Calculated properties

Formula & Space group & Functional & Remark & Result \\
\hline
Mn$_{2}$Rh$_{3}$Ge & P$\bar{3}$m1 & DFT-r2SCAN & - & unit cell volume (Z = 1) 82.75 Å³ \\
Ti$_{3}$Zn$_{2}$Cd & Cmmm & MACE-MPA-0 (machine-learned potential) & - & volume of the unit cell 199.3 Å³; number of atoms in the cell 12; volume per atom 16.61 Å³ \\
ScAsS & P4/nmm & DFT-PBEsol & - & cell volume V 105.5 Å³; number of formula units Z 2 \\
Ti6AlGeN2 & Fm-3m & DFT-r2SCAN & - & cell volume V 554.4 Å³; number of atoms in the cell 40; volume per atom 13.86 Å³ \\
LiPtSb & F$\bar{4}$3m & r2SCAN+rVV10 & - & cell volume 228.5 Å³; number of atoms in the cell 12; volume per atom 19.04 Å³ \\
PbTe$_{3}$ & P4/mmm & SCAN & - & volume of the unit cell (4 atoms) 131.6 Å³; volume per atom 32.90 Å³ \\
NaTlPb$_{2}$Cl$_{6}$ & R3 & r2SCAN+rVV10 & - & volume of the unit cell (hexagonal axes) 916.5 Å³; number of atoms in the cell 30; volume per atom 30.55 Å³ \\
InAlN$_{2}$ & Pmc2$_{1}$ & DFT-PBEsol & - & cell volume V 102.1 Å³; number of formula units Z 2; volume per atom 12.76 Å³ \\
PbNd3Sn3TaO14 & P3121, no. 152 & DFT-r2SCAN & - & volume of the conventional unit cell 904.2 Å³; number of atoms in the cell 66 \\
caesium hexafluorophosphate & Pa$\bar{3}$ & r2SCAN0 & - & unit cell volume (Z = 4) 532.2 Å³ \\
FeNi$_{2}$O$_{3}$ & P$\bar{3}$m1 & vdW-DF-C09 & not the ground state & cell volume V 54.43 Å³; number of formula units Z 1 \\
Ga5Te6 & C2/m & HSE12s & - & conventional cell volume (22 atoms) 573.3 Å³; volume per atom 26.06 Å³ \\